Simulation summary

With HSE, we obtain for TiCoNiZn (110) (space group No. 216) (6.1 Å film) a density of electronic states g(E) within roughly 0.2 eV on either side of the Fermi level of 0.548 states/eV per atom.
Calculations on VZrPtS6 (space group No. 156) with LDA yield a density of electronic states g(E) within roughly 0.2 eV on either side of the Fermi level of 0.310 states/eV per atom, a spin polarisation of the electronic states near the Fermi level of 66.51 % and a largest atomic spin magnetic moment of 1.083 μ_B.